{"formula": "MgMnCl4", "sg": "#166", "xc": "r²SCAN+U+rVV10 shifted to the HSE06 gap", "photon energy hν at the 1 per micron onset of direct absorption [eV]": 6.16, "calculated absorption onset energy minus bandgap [eV]": 1.58, "photon energy hν at the 10 per micron onset of direct absorption [eV]": 6.58, "optical absorption coefficient for vertical transitions at a wavelength of 589 nm [per μm]": 0.00, "limiting efficiency of a 0.5-micrometre-thick solar cell based on the direct absorption spectrum [%]": 0.0}
{"formula": "TlAlSi3O8", "sg": "#2", "xc": "r²SCAN shifted to the HSE06 gap", "photon energy hν at the 1 per micron onset of direct absorption [eV]": 6.11, "calculated absorption onset energy minus bandgap [eV]": 0.13, "photon energy hν at the 10 per micron onset of direct absorption [eV]": 6.20, "optical absorption coefficient for vertical transitions at a wavelength of 589 nm [per μm]": 0.00, "limiting efficiency of a 0.5-micrometre-thick solar cell based on the direct absorption spectrum [%]": 0.0}
{"formula": "SrAl2SiO6", "sg": "#15", "xc": "r²SCAN shifted to the HSE06 gap", "photon energy hν at the 1 per micron onset of direct absorption [eV]": 6.16, "calculated absorption onset energy minus bandgap [eV]": 0.48, "photon energy hν at the 10 per micron onset of direct absorption [eV]": 7.45, "optical absorption coefficient for vertical transitions at a wavelength of 589 nm [per μm]": 0.00, "limiting efficiency of a 0.5-micrometre-thick solar cell based on the direct absorption spectrum [%]": 0.0}
{"formula": "Tl2PaI2Br4", "sg": "#12", "xc": "r²SCAN+rVV10 shifted to the HSE06 gap", "photon energy hν at the 1 per micron onset of direct absorption [eV]": 4.12, "calculated absorption onset energy minus bandgap [eV]": 1.04, "photon energy hν at the 10 per micron onset of direct absorption [eV]": 5.54, "optical absorption coefficient for vertical transitions at a wavelength of 589 nm [per μm]": 0.00, "limiting efficiency of a 0.5-micrometre-thick solar cell based on the direct absorption spectrum [%]": 0.4}